Computed values

orthorhombic Dy₃Tl₅ [Cmcm, orthorhombic] | r²SCAN | ħω_p (intraband, unscreened) 3.29 eV | minimum principal-axis bare plasma energy ħω_p,min 3.13 eV | energy of the lowest plasmon mode 11.29 eV | −ε1/ε2 at 633 nm 0.28 | percentage of solar radiation absorbed by an opaque slab 37 % | fraction of daylight transmitted by a 10-nm-thick film 22 %